DFT results

| crystal | space group | method | remark | result |
|---|---|---|---|---|
| monoclinic Ag2MgGeSe4 | #5 | DFT (PBEsol) | - | unit cell volume (Z = 2) 403.5 Å³ |
| orthorhombic Cd3Pt2Cs | #63 | r2SCAN meta-GGA | - | unit cell volume (24 atoms) 612.2 Å³ |
| triclinic AlGaMgSe2STe | #1 | r2SCAN meta-GGA | - | unit cell volume (7 atoms) 185.0 Å³ |
| tetragonal Zr2CN | #123 | DFT (PBE) | - | unit cell volume 50.30 Å³; number of formula units Z 1 |
| RuLuSr2O6 double perovskite | - | r2SCAN meta-GGA | - | unit cell volume (20 atoms) 266.8 Å³ |
| cubic Sr3PCl3 | #221 | PET-OMat-S (machine-learned potential) | - | unit cell volume 221.9 Å³; number of formula units Z 1; volume per atom 31.69 Å³ |
| ZnHg3Te4 | Pmn21 | PET-MAD-S 1.6 (machine-learned potential) | - | unit cell volume (16 atoms) 537.5 Å³ |
| Zr2TaWC4 | P-1 | SevenNet-l3i5 (machine-learned potential) | - | unit cell volume (Z = 1) 95.36 Å³ |
| orthorhombic sodium hydroxide | #57 | r2SCAN meta-GGA | - | unit cell volume 113.6 Å³; number of atoms in the cell 12 |
| tetragonal Co2ScBSi | #107 | TM | - | unit cell volume (10 atoms) 115.0 Å³ |
| Pd2Se2TeS | P21 | DFT (PBE) | doubtful: it relaxed to a cell whose proportions differ from the given one's by over 8% | unit cell volume 315.5 Å³; number of formula units Z 2; volume per atom 26.29 Å³ |
| orthorhombic WMoO5 | #38 | DFT (PBEsol) | - | unit cell volume 183.5 Å³; number of formula units Z 2 |
| orthorhombic Fe2ThSiC | #63 | r2SCAN meta-GGA | - | unit cell volume (20 atoms) 297.6 Å³ |
| tetragonal Ga2Cd3O5Cl2 | #139 | PBE+D3(BJ) | - | unit cell volume (Z = 2) 335.5 Å³ |
| InGaSSe | R3m | r2SCAN+D4 | - | unit cell volume (hexagonal axes) 612.1 Å³; number of formula units Z 6; volume per atom 25.50 Å³ |
| rock-salt yttrium arsenide | #225 | DFT (PBEsol) | - | unit cell volume (Z = 4) 191.3 Å³ |
| monoclinic WSrBa2O6 | #12 | r2SCAN+rVV10 | - | unit cell volume (20 atoms) 313.6 Å³; volume per atom 15.68 Å³ |
| tetragonal VLaS4 | #88 | PET-OMAD-S (machine-learned potential) | - | unit cell volume 550.2 Å³; number of atoms in the cell 24; volume per atom 22.92 Å³ |
| WMo5 | Cmmm | r2SCAN meta-GGA | - | unit cell volume 188.3 Å³; number of atoms in the cell 12; volume per atom 15.69 Å³ |
| orthorhombic Sm3SbO7 | #63 | r2SCAN meta-GGA | - | unit cell volume 617.8 Å³; number of atoms in the cell 44 |
| monoclinic cadmium pyrophosphate | #12 | r2SCAN meta-GGA | - | unit cell volume (Z = 2) 274.6 Å³ |
| orthorhombic AuRbS | #63 | r2SCAN+rVV10 | - | unit cell volume 345.7 Å³; number of atoms in the cell 12 |
| orthorhombic Ag2Pd | #71 | DFT (PBE) | - | unit cell volume 101.1 Å³; number of atoms in the cell 6 |
| trigonal HgMgTe2 | #156 | WC | - | unit cell volume (4 atoms) 136.0 Å³ |